B1 zirconium carbide, uniaxial [110] strain of +3%, laterally clamped
functional: PBEsol
EPC constant λ: 0.187
electron MFP at 300 K: 19.14 nm

ZnCuNi (Imm2)
functional: PBEsol
square-wire resistivity ρ (w = 8 nm, T = 300 K): 9.9 μΩ-cm

Li2BC (R3m)
functional: r2SCAN+rVV10
lowest principal plasma energy: 2.74 eV
solar-weighted absorptance of a planar surface: 39 %
−ε1/ε2 at 633 nm: 5.24
reflectance R at λ = 633 nm: 66 %

SnPdS (P2₁3)
functional: r2SCAN+rVV10
lowest optical phonon frequency: 86 cm⁻¹
highest Γ-point phonon frequency including LO–TO splitting: 300 cm⁻¹